{"compound": "N12P6SeZn4", "space_group": "#217", "method": "r²SCAN shifted to the HSE06 gap", "n∞": 2.02, "high-frequency dielectric constant": 4.07, "refractive index n (λ = 589 nm)": 2.05, "reciprocal dispersive power": 42, "photon energy at which the direct absorption coefficient reaches 1 μm⁻¹ [eV]": 6.03, "calculated absorption onset relative to the band gap [eV]": 0.18}